Calculations on TaFe4Co in F-43m with r²SCAN+SOC yield an orbital moment per Ta atom (M ∥ a) of -0.053 μB, an orbital moment per Fe atom (M ∥ a) of 0.067 μB and an orbital moment per Co atom (M ∥ a) of 0.186 μB.

With r²SCAN+SOC, we obtain for V$_2$WPd in Cmmm an orbital moment per V atom (M ∥ a) of -0.034 μB, an orbital moment per Pd atom (M ∥ a) of 0.010 μB, a V orbital moment for magnetization along the c axis of -0.029 μB and a Pd orbital moment for magnetization along the c axis of 0.004 μB.

With r²SCAN+SOC, we obtain for LaCr$_4$C$_4$ in I4/m a Cr orbital moment for magnetization along the c axis of -0.007 μB.

Calculations on HfZrMnRu in P4mm with r²SCAN+SOC yield a Mn orbital moment for magnetization along the c axis of -0.014 μB and a Ru orbital moment for magnetization along the c axis of 0.001 μB.

With r²SCAN+SOC, we obtain for HfMo3Fe8 in P3m1 a Hf orbital moment for magnetization along the c axis of -0.010 μB.

Calculations on Sr$_2$MnSbO$_6$ in I4/m with r²SCAN+SOC yield a Mn orbital moment for magnetization along the c axis of -0.027 μB.

With r²SCAN+SOC, we obtain for CrMnFe$_6$ in R$\bar{3}$m a Cr orbital moment for magnetization along the c axis of -0.022 μB.

Calculations on CrRh$_2$Ir$_5$ in I4/mmm with r²SCAN+SOC yield a Cr orbital moment for magnetization along the c axis of 0.059 μB and an orbital moment per Cr atom (M ∥ a) of 0.076 μB.

Calculations on VCrMn$_2$ in Fm$\bar{3}$m with r²SCAN+SOC yield an orbital moment per V atom (M ∥ a) of -0.020 μB, an orbital moment per Cr atom (M ∥ a) of -0.018 μB and an orbital moment per Mn atom (M ∥ a) of 0.003 μB.

Calculations on VNiSb in P4/nmm with r²SCAN+SOC yield a V orbital moment for magnetization along the c axis of -0.017 μB and an orbital moment per V atom (M ∥ a) of -0.014 μB.

Calculations on MnFe2NiN in P4/mmm with r²SCAN+SOC yield a Ni orbital moment for magnetization along the c axis of 0.067 μB and a N orbital moment for magnetization along the c axis of 0.002 μB.

With r²SCAN+SOC, we obtain for Fe$_2$MoSi in P4/mmm a Fe orbital moment for magnetization along the c axis of 0.048 μB.

Calculations on ZrCoPt$_2$ in I4/mmm with r²SCAN+SOC yield a Zr orbital moment for magnetization along the c axis of -0.003 μB, a Co orbital moment for magnetization along the c axis of 0.069 μB, an orbital moment per Co atom (M ∥ a) of 0.066 μB and an orbital moment per Pt atom (M ∥ a) of 0.025 μB.

Calculations on ZrVPt6 in P4/mmm with r²SCAN+SOC yield an orbital moment per V atom (M ∥ a) of 0.006 μB.

With r²SCAN+SOC, we obtain for Cr(O2)F4 in P-1 a μ$_{orb}$ of Cr (spins ∥ [1 0.67 0.21]) of -0.031 μB.

With r²SCAN+SOC, we obtain for Rb2KCrF6 in Fm-3m an orbital moment per Cr atom (M ∥ a) of -0.025 μB.